PBEsol gives Ti5N6 (Cmme) a unit-cell volume of 435.6 Å³ and a number of formula units Z of 4.
PBE+D3(BJ) gives In3GaSe3S (P3m1) a unit cell volume of 217.9 Å³ and a number of atoms in the cell of 8.
r2SCAN gives AcAgOTe (P4/nmm) a conventional cell volume of 190.5 Å³, a number of formula units Z of 2 and a volume per atom of 23.81 Å³.
r2SCAN gives PbMgCdO4 (Imma) a cell volume V (Z = 4) of 376.3 Å³.
PBE+U gives CaVSi2O7 (Cmcm) a volume of the unit cell (Z = 4) of 542.1 Å³.
r2SCAN+SOC predicts that Ag4Ti2SeSTe4 (Cm) has a unit-cell volume (24 atoms) of 686.0 Å³ and a volume per atom of 28.58 Å³.
r2SCANh predicts that Mg3ZnS4 (Cmmm) has a unit cell volume (16 atoms) of 275.5 Å³.
r2SCAN gives Pb2O3 (P2_1/c) a cell volume V of 313.2 Å³, a number of formula units Z of 4 and a volume per atom of 15.66 Å³.
PBEsol gives Zn2Hg3Te5 (I-4m2) a conventional cell volume (20 atoms) of 634.5 Å³.
r2SCAN gives Sr4CaSi2 (Pnma) a cell volume V of 969.9 Å³ and a number of formula units Z of 4.
r2SCAN+rVV10 gives LaBiSe3 (Cmcm) a unit-cell volume (20 atoms) of 567.4 Å³ and a volume per atom of 28.37 Å³.
PBE gives 2H-SiC (P63mc) a unit-cell volume (Z = 2) of 42.01 Å³.
r2SCAN gives Mn2FeGe3 (Cmmm) a unit-cell volume of 178.3 Å³ and a number of atoms in the cell of 12.
r2SCAN predicts that Au5Sn (R32) has a conventional cell volume (hexagonal axes, 18 atoms) of 331.6 Å³.
HSE06 predicts that monoclinic Ga2S3 has a cell volume V of 442.0 Å³ and a number of formula units Z of 4.
BEEF-vdW gives HfNbGe2 (R-3m) a unit cell volume (hexagonal axes) of 229.4 Å³ and a number of formula units Z of 3.